Simulation summary

Crystal  Symmetry  Theory  Result  experiment
Zr₃P  Pnma  DFT (r2SCAN)  unscreened Drude plasma frequency ħω_p 2.61 eV; minimum Drude plasma frequency over polarization directions 2.29 eV; energy of the lowest-lying plasmon 17.95 eV; solar absorptivity of the opaque material 43 %; daylight transmittance of a 10 nm film 21 %; spectral width of the indefinite-permittivity range 0.00 eV  -
BaCd₂  Imma  DFT (r2SCAN)  unscreened Drude plasma frequency ħω_p 2.99 eV; minimum Drude plasma frequency over polarization directions 2.63 eV; energy of the lowest-lying plasmon 7.69 eV; localized surface plasmon resonance quality factor −ε1/ε2 at 633 nm 0.40; solar absorptivity of the opaque material 38 %; daylight transmittance of a 10 nm film 31 %  -
Hf₃Ni₇P₄  C2/m  DFT (r2SCAN)  unscreened Drude plasma frequency ħω_p 2.28 eV; minimum Drude plasma frequency over polarization directions 1.85 eV; energy of the lowest-lying plasmon 20.58 eV; solar absorptivity of the opaque material 48 %; daylight transmittance of a 10 nm film 24 %; spectral width of the indefinite-permittivity range 0.00 eV  -
MnCoNi₂  P4/mmm  DFT (r2SCAN)  unscreened Drude plasma frequency ħω_p 6.29 eV; minimum Drude plasma frequency over polarization directions 6.21 eV; energy of the lowest-lying plasmon 7.69 eV; solar absorptivity of the opaque material 38 %; daylight transmittance of a 10 nm film 17 %; spectral width of the indefinite-permittivity range 0.00 eV  -
Sc₆Rh₇Ga₁₆  Fm-3m  DFT (r2SCAN)  unscreened Drude plasma frequency ħω_p 1.80 eV; energy of the lowest-lying plasmon 16.32 eV; solar absorptivity of the opaque material 43 %; daylight transmittance of a 10 nm film 28 %; average interband dielectric loss factor ε″ over the 800–2500 nm band 47  -
Sc₂Nb  C2/m  DFT (r2SCAN)  unscreened Drude plasma frequency ħω_p 2.43 eV; minimum Drude plasma frequency over polarization directions 1.95 eV; energy of the lowest-lying plasmon 14.76 eV; localized surface plasmon resonance quality factor −ε1/ε2 at 633 nm 0.03; solar absorptivity of the opaque material 40 %; daylight transmittance of a 10 nm film 17 %  -
Fe₃SnGe  R-3m  DFT (r2SCAN)  unscreened Drude plasma frequency ħω_p 3.50 eV; minimum Drude plasma frequency over polarization directions 3.24 eV; energy of the lowest-lying plasmon 17.51 eV; localized surface plasmon resonance quality factor −ε1/ε2 at 633 nm 0.17; solar absorptivity of the opaque material 41 %; daylight transmittance of a 10 nm film 24 %  -
SrCu₄As₃  P4/mmm  DFT (r2SCAN)  unscreened Drude plasma frequency ħω_p 3.84 eV; energy of the lowest-lying plasmon 15.11 eV; solar absorptivity of the opaque material 53 %; daylight transmittance of a 10 nm film 31 %; spectral width of the indefinite-permittivity range 0.00 eV; average interband dielectric loss factor ε″ over the 800–2500 nm band 16  -
YScPtZn  F-43m  DFT (r2SCAN)  unscreened Drude plasma frequency ħω_p 4.26 eV; energy of the lowest-lying plasmon 12.70 eV; localized surface plasmon resonance quality factor −ε1/ε2 at 633 nm 0.64; solar absorptivity of the opaque material 41 %; daylight transmittance of a 10 nm film 56 %; average interband dielectric loss factor ε″ over the 800–2500 nm band 37  -
Y₂AuAl₈  P4/mmm  DFT (r2SCAN)  unscreened Drude plasma frequency ħω_p 4.69 eV; minimum Drude plasma frequency over polarization directions 3.21 eV; energy of the lowest-lying plasmon 14.94 eV; solar absorptivity of the opaque material 40 %; daylight transmittance of a 10 nm film 16 %; spectral width of the indefinite-permittivity range 0.00 eV  -
ScCuSi₂  Cmcm  DFT (r2SCAN)  unscreened Drude plasma frequency ħω_p 3.53 eV; minimum Drude plasma frequency over polarization directions 3.20 eV; energy of the lowest-lying plasmon 17.32 eV; localized surface plasmon resonance quality factor −ε1/ε2 at 633 nm 0.07; solar absorptivity of the opaque material 40 %; daylight transmittance of a 10 nm film 21 %  -
Ti₂Cu₂Zn  Cmmm  DFT (r2SCAN)  unscreened Drude plasma frequency ħω_p 4.73 eV; minimum Drude plasma frequency over polarization directions 2.88 eV; energy of the lowest-lying plasmon 14.39 eV; localized surface plasmon resonance quality factor −ε1/ε2 at 633 nm 0.31; solar absorptivity of the opaque material 39 %; daylight transmittance of a 10 nm film 23 %  -
Ti₃Se  I-4  DFT (r2SCAN)  unscreened Drude plasma frequency ħω_p 1.50 eV; minimum Drude plasma frequency over polarization directions 1.23 eV; energy of the lowest-lying plasmon 19.88 eV; localized surface plasmon resonance quality factor −ε1/ε2 at 633 nm 0.02; solar absorptivity of the opaque material 42 %; daylight transmittance of a 10 nm film 21 %  -
SrCaSbF₂  I4mm  DFT (r2SCAN)  unscreened Drude plasma frequency ħω_p 4.50 eV; minimum Drude plasma frequency over polarization directions 0.07 eV; energy of the lowest-lying plasmon 2.60 eV; optical transparency window width ΔE above the plasmon 1.00 eV; localized surface plasmon resonance quality factor −ε1/ε2 at 633 nm 2.6; solar absorptivity of the opaque material 43 %  -
PrCu₄Al₈  I4/mmm  DFT (r2SCAN)  unscreened Drude plasma frequency ħω_p 4.46 eV; minimum Drude plasma frequency over polarization directions 4.38 eV; energy of the lowest-lying plasmon 15.87 eV; localized surface plasmon resonance quality factor −ε1/ε2 at 633 nm 0.08; solar absorptivity of the opaque material 34 %; daylight transmittance of a 10 nm film 13 %  -
NbPd₄Al₅  P4/mmm  DFT (r2SCAN)  unscreened Drude plasma frequency ħω_p 5.34 eV; minimum Drude plasma frequency over polarization directions 4.93 eV; energy of the lowest-lying plasmon 18.30 eV; localized surface plasmon resonance quality factor −ε1/ε2 at 633 nm 0.63; solar absorptivity of the opaque material 36 %; daylight transmittance of a 10 nm film 39 %  -
TiMoAuAl  Pmmm  DFT (r2SCAN)  unscreened Drude plasma frequency ħω_p 3.93 eV; minimum Drude plasma frequency over polarization directions 3.07 eV; energy of the lowest-lying plasmon 16.87 eV; localized surface plasmon resonance quality factor −ε1/ε2 at 633 nm 0.01; solar absorptivity of the opaque material 42 %; daylight transmittance of a 10 nm film 24 %  -
YAg₂SnS₄  P2/m  DFT (r2SCAN)  unscreened Drude plasma frequency ħω_p 3.24 eV; minimum Drude plasma frequency over polarization directions 2.50 eV; energy of the lowest-lying plasmon 15.51 eV; interband absorption edge 1.03 eV; solar absorptivity of the opaque material 69 %; daylight transmittance of a 10 nm film 51 %  -
LiLa₂Al₃  R-3m  DFT (r2SCAN)  unscreened Drude plasma frequency ħω_p 4.13 eV; minimum Drude plasma frequency over polarization directions 2.91 eV; energy of the lowest-lying plasmon 12.35 eV; localized surface plasmon resonance quality factor −ε1/ε2 at 633 nm 0.14; solar absorptivity of the opaque material 36 %; daylight transmittance of a 10 nm film 17 %  -
ScHfGe₂  Amm2  DFT (r2SCAN)  unscreened Drude plasma frequency ħω_p 3.49 eV; minimum Drude plasma frequency over polarization directions 2.61 eV; energy of the lowest-lying plasmon 17.56 eV; solar absorptivity of the opaque material 49 %; daylight transmittance of a 10 nm film 26 %; spectral width of the indefinite-permittivity range 0.00 eV  -
Pd  R-3m  DFT (r2SCAN)  unscreened Drude plasma frequency ħω_p 6.16 eV; minimum Drude plasma frequency over polarization directions 5.52 eV; energy of the lowest-lying plasmon 7.89 eV; localized surface plasmon resonance quality factor −ε1/ε2 at 633 nm 0.74; solar absorptivity of the opaque material 26 %; daylight transmittance of a 10 nm film 21 %  Pd (Fm-3m): plasma energy = 6.5 eV (crystalline, Drude fit)
Nb₂Ni₄Zn₃  P-3m1  DFT (r2SCAN)  unscreened Drude plasma frequency ħω_p 3.39 eV; minimum Drude plasma frequency over polarization directions 3.24 eV; energy of the lowest-lying plasmon 15.35 eV; solar absorptivity of the opaque material 44 %; daylight transmittance of a 10 nm film 18 %; spectral width of the indefinite-permittivity range 0.00 eV  -
ErNi₂Al₃  P6/mmm  DFT (r2SCAN)  unscreened Drude plasma frequency ħω_p 4.13 eV; minimum Drude plasma frequency over polarization directions 3.69 eV; energy of the lowest-lying plasmon 15.82 eV; localized surface plasmon resonance quality factor −ε1/ε2 at 633 nm 0.03; solar absorptivity of the opaque material 39 %; daylight transmittance of a 10 nm film 31 %  -
NiAgAu2  P4/mmm  DFT (r2SCAN)  unscreened Drude plasma frequency ħω_p 3.69 eV; minimum Drude plasma frequency over polarization directions 3.50 eV; localized surface plasmon resonance quality factor −ε1/ε2 at 633 nm 0.57; solar absorptivity of the opaque material 31 %; daylight transmittance of a 10 nm film 27 %; spectral width of the indefinite-permittivity range 0.00 eV  -